Simulation summary

| Crystal | Symmetry | Method | Formation energy [eV/atom] |
|---|---|---|---|
| monoclinic YNaSe$_{2}$ | C2/m | r²SCAN | -1.95 |